Task: estimate the r²SCAN shifted to the HSE06 gap result for silicon pyrophosphate in P6$_{3}$/m, No. 176.
Answer: direct absorption onset at α = 1 μm⁻¹ 9.02 eV, calculated energy difference ΔE (absorption onset minus band gap) 0.83 eV, direct absorption onset at α = 10 μm⁻¹ 10.02 eV, α at 589 nm (direct transitions only) 0.00 per μm and theoretical maximum power conversion efficiency of a 0.5 μm thick solar cell from direct absorption 0.0 %

Q: What does r²SCAN shifted to the HSE06 gap give for ordered Ba$_{1.5}$Sr$_{0.5}$CaWO$_{6}$ in P1, No. 1?
A: The direct absorption onset at α = 1 μm⁻¹ is 4.77 eV, the calculated energy difference ΔE (absorption onset minus band gap) is 0.34 eV, the direct absorption onset at α = 10 μm⁻¹ is 4.94 eV, the α at 589 nm (direct transitions only) is 0.00 per μm and the theoretical maximum power conversion efficiency of a 0.5 μm thick solar cell from direct absorption is 0.0 %.

Q: What does r²SCAN+rVV10 shifted to the HSE06 gap give for C$_{12}$H$_{19}$Cl$_{3}$O$_{2}$ in P2$_{1}$, No. 4?
A: The direct absorption onset at α = 1 μm⁻¹ is 6.01 eV, the calculated energy difference ΔE (absorption onset minus band gap) is 0.03 eV, the direct absorption onset at α = 10 μm⁻¹ is 6.88 eV, the α at 589 nm (direct transitions only) is 0.00 per μm and the theoretical maximum power conversion efficiency of a 0.5 μm thick solar cell from direct absorption is 0.0 %.

Task: estimate the r²SCAN shifted to the HSE06 gap result for Ca2GaF7 in Pnma.
Answer: direct absorption onset at α = 1 μm⁻¹ 9.09 eV, calculated energy difference ΔE (absorption onset minus band gap) 0.22 eV, direct absorption onset at α = 10 μm⁻¹ 9.75 eV, α at 589 nm (direct transitions only) 0.00 per μm and theoretical maximum power conversion efficiency of a 0.5 μm thick solar cell from direct absorption 0.0 %

Task: estimate the r²SCAN+U shifted to the HSE06 gap result for InV(PO$_{4}$)$_{2}$ in C2/m, No. 12.
Answer: direct absorption onset at α = 1 μm⁻¹ 4.92 eV, calculated energy difference ΔE (absorption onset minus band gap) 1.46 eV, direct absorption onset at α = 10 μm⁻¹ 5.29 eV, α at 589 nm (direct transitions only) 0.00 per μm and theoretical maximum power conversion efficiency of a 0.5 μm thick solar cell from direct absorption 0.2 %

Q: What does r²SCAN shifted to the HSE06 gap give for KLa$_{2}$OsO$_{6}$ in P2$_{1}$/c, No. 14?
A: The direct absorption onset at α = 1 μm⁻¹ is 2.93 eV, the calculated energy difference ΔE (absorption onset minus band gap) is 0.12 eV, the direct absorption onset at α = 10 μm⁻¹ is 3.09 eV, the α at 589 nm (direct transitions only) is 0.00 per μm and the theoretical maximum power conversion efficiency of a 0.5 μm thick solar cell from direct absorption is 4.0 %.

Task: estimate the r²SCAN shifted to the HSE06 gap result for potassium tetrafluoroaurate in I4/mcm, No. 140.
Answer: direct absorption onset at α = 1 μm⁻¹ 5.57 eV, calculated energy difference ΔE (absorption onset minus band gap) 0.96 eV, direct absorption onset at α = 10 μm⁻¹ 6.73 eV, α at 589 nm (direct transitions only) 0.00 per μm and theoretical maximum power conversion efficiency of a 0.5 μm thick solar cell from direct absorption 0.0 %

Task: estimate the r²SCAN+U shifted to the HSE06 gap result for calcite-type manganese carbonate.
Answer: direct absorption onset at α = 1 μm⁻¹ 5.59 eV, calculated energy difference ΔE (absorption onset minus band gap) 0.18 eV, direct absorption onset at α = 10 μm⁻¹ 5.85 eV, α at 589 nm (direct transitions only) 0.00 per μm and theoretical maximum power conversion efficiency of a 0.5 μm thick solar cell from direct absorption 0.0 %

Task: estimate the r²SCAN+U shifted to the HSE06 gap result for Mg$_{4}$Mn$_{9}$O$_{13}$ in R3m, No. 160.
Answer: direct absorption onset at α = 1 μm⁻¹ 4.02 eV, calculated energy difference ΔE (absorption onset minus band gap) 0.79 eV, direct absorption onset at α = 10 μm⁻¹ 4.88 eV, α at 589 nm (direct transitions only) 0.00 per μm and theoretical maximum power conversion efficiency of a 0.5 μm thick solar cell from direct absorption 0.2 %

Task: estimate the r²SCAN shifted to the HSE06 gap result for Na$_{2}$EuSiO$_{4}$ in I-42m, No. 121.
Answer: direct absorption onset at α = 1 μm⁻¹ 3.89 eV, calculated energy difference ΔE (absorption onset minus band gap) 1.05 eV, direct absorption onset at α = 10 μm⁻¹ 4.18 eV, α at 589 nm (direct transitions only) 0.00 per μm and theoretical maximum power conversion efficiency of a 0.5 μm thick solar cell from direct absorption 0.9 %

Q: What does r²SCAN shifted to the HSE06 gap give for SrBiF7 in P21/m?
A: The direct absorption onset at α = 1 μm⁻¹ is 4.54 eV, the calculated energy difference ΔE (absorption onset minus band gap) is 0.29 eV, the direct absorption onset at α = 10 μm⁻¹ is 4.88 eV, the α at 589 nm (direct transitions only) is 0.00 per μm and the theoretical maximum power conversion efficiency of a 0.5 μm thick solar cell from direct absorption is 0.0 %.

Task: estimate the r²SCAN+U shifted to the HSE06 gap result for ordered Mg$_{0.75}$Zn$_{0.25}$V$_{2}$O$_{4}$ in C2, No. 5.
Answer: direct absorption onset at α = 1 μm⁻¹ 2.91 eV, calculated energy difference ΔE (absorption onset minus band gap) 0.12 eV, direct absorption onset at α = 10 μm⁻¹ 2.96 eV, α at 589 nm (direct transitions only) 0.00 per μm and theoretical maximum power conversion efficiency of a 0.5 μm thick solar cell from direct absorption 5.0 %

Q: What does r²SCAN+rVV10 shifted to the HSE06 gap give for Na$_{3}$LaAc$_{2}$S$_{6}$ in C2/m, No. 12?
A: The direct absorption onset at α = 1 μm⁻¹ is 3.85 eV, the calculated energy difference ΔE (absorption onset minus band gap) is 0.35 eV, the direct absorption onset at α = 10 μm⁻¹ is 3.94 eV, the α at 589 nm (direct transitions only) is 0.00 per μm and the theoretical maximum power conversion efficiency of a 0.5 μm thick solar cell from direct absorption is 0.2 %.

Task: estimate the r²SCAN+U shifted to the HSE06 gap result for CsFeScF$_{6}$ in C2, No. 5.
Answer: direct absorption onset at α = 1 μm⁻¹ 4.73 eV, calculated energy difference ΔE (absorption onset minus band gap) 0.64 eV, direct absorption onset at α = 10 μm⁻¹ 8.40 eV, α at 589 nm (direct transitions only) 0.00 per μm and theoretical maximum power conversion efficiency of a 0.5 μm thick solar cell from direct absorption 0.0 %

Task: estimate the r²SCAN shifted to the HSE06 gap+SOC result for RbBi(SO$_{4}$)$_{2}$ in R-3, No. 148.
Answer: direct absorption onset at α = 1 μm⁻¹ 4.73 eV, calculated energy difference ΔE (absorption onset minus band gap) 0.07 eV, direct absorption onset at α = 10 μm⁻¹ 4.73 eV, α at 589 nm (direct transitions only) 0.00 per μm and theoretical maximum power conversion efficiency of a 0.5 μm thick solar cell from direct absorption 0.0 %

Task: estimate the r²SCAN+rVV10 shifted to the HSE06 gap result for RbSCl$_{3}$ in P-1, No. 2.
Answer: direct absorption onset at α = 1 μm⁻¹ 3.80 eV, calculated energy difference ΔE (absorption onset minus band gap) 0.39 eV, direct absorption onset at α = 10 μm⁻¹ 4.72 eV, α at 589 nm (direct transitions only) 0.00 per μm and theoretical maximum power conversion efficiency of a 0.5 μm thick solar cell from direct absorption 0.6 %

Task: estimate the r²SCAN shifted to the HSE06 gap result for KNbSiO$_{5}$ in C2/c, No. 15.
Answer: direct absorption onset at α = 1 μm⁻¹ 4.46 eV, calculated energy difference ΔE (absorption onset minus band gap) 0.16 eV, direct absorption onset at α = 10 μm⁻¹ 4.81 eV, α at 589 nm (direct transitions only) 0.00 per μm and theoretical maximum power conversion efficiency of a 0.5 μm thick solar cell from direct absorption 0.0 %

Q: What does r²SCAN shifted to the HSE06 gap give for BaBi(BF4)F6 in Pnma?
A: The direct absorption onset at α = 1 μm⁻¹ is 5.15 eV, the calculated energy difference ΔE (absorption onset minus band gap) is 0.24 eV, the direct absorption onset at α = 10 μm⁻¹ is 5.87 eV, the α at 589 nm (direct transitions only) is 0.00 per μm and the theoretical maximum power conversion efficiency of a 0.5 μm thick solar cell from direct absorption is 0.0 %.

Task: estimate the r²SCAN+U shifted to the HSE06 gap result for Rb7GdFe6O2(PO4)8 in P-1.
Answer: direct absorption onset at α = 1 μm⁻¹ 3.82 eV, calculated energy difference ΔE (absorption onset minus band gap) 0.11 eV, direct absorption onset at α = 10 μm⁻¹ 3.98 eV, α at 589 nm (direct transitions only) 0.00 per μm and theoretical maximum power conversion efficiency of a 0.5 μm thick solar cell from direct absorption 0.2 %

Q: What does r²SCAN+U shifted to the HSE06 gap give for CaBi2MnO6 in R3?
A: The direct absorption onset at α = 1 μm⁻¹ is 2.96 eV, the calculated energy difference ΔE (absorption onset minus band gap) is 0.11 eV, the direct absorption onset at α = 10 μm⁻¹ is 3.36 eV, the α at 589 nm (direct transitions only) is 0.00 per μm and the theoretical maximum power conversion efficiency of a 0.5 μm thick solar cell from direct absorption is 4.9 %.

Q: What does r²SCAN shifted to the HSE06 gap give for PbPtTeO$_{6}$ in P-31c, No. 163?
A: The direct absorption onset at α = 1 μm⁻¹ is 3.32 eV, the calculated energy difference ΔE (absorption onset minus band gap) is 0.14 eV, the direct absorption onset at α = 10 μm⁻¹ is 3.98 eV, the α at 589 nm (direct transitions only) is 0.00 per μm and the theoretical maximum power conversion efficiency of a 0.5 μm thick solar cell from direct absorption is 2.1 %.

Q: What does r²SCAN+rVV10 shifted to the HSE06 gap give for Cs2LaInBr6 in P21/c?
A: The direct absorption onset at α = 1 μm⁻¹ is 3.82 eV, the calculated energy difference ΔE (absorption onset minus band gap) is 0.12 eV, the direct absorption onset at α = 10 μm⁻¹ is 3.91 eV, the α at 589 nm (direct transitions only) is 0.00 per μm and the theoretical maximum power conversion efficiency of a 0.5 μm thick solar cell from direct absorption is 0.2 %.

Q: What does r²SCAN+rVV10 shifted to the HSE06 gap give for C$_{8}$H$_{13}$NO$_{3}$ in P-1, No. 2?
A: The direct absorption onset at α = 1 μm⁻¹ is 5.71 eV, the calculated energy difference ΔE (absorption onset minus band gap) is 0.18 eV, the direct absorption onset at α = 10 μm⁻¹ is 5.91 eV, the α at 589 nm (direct transitions only) is 0.00 per μm and the theoretical maximum power conversion efficiency of a 0.5 μm thick solar cell from direct absorption is 0.0 %.

Q: What does r²SCAN shifted to the HSE06 gap give for CaGd$_{2}$O$_{4}$ in Cmcm, No. 63?
A: The direct absorption onset at α = 1 μm⁻¹ is 4.89 eV, the calculated energy difference ΔE (absorption onset minus band gap) is 0.41 eV, the direct absorption onset at α = 10 μm⁻¹ is 5.32 eV, the α at 589 nm (direct transitions only) is 0.00 per μm and the theoretical maximum power conversion efficiency of a 0.5 μm thick solar cell from direct absorption is 0.0 %.